DFT results

When AlGeTe [R$\bar{3}$m, No. 166] is calculated with r²SCANh, the cell volume (hexagonal axes) is 520.6 Å³ and the number of atoms in the cell is 18.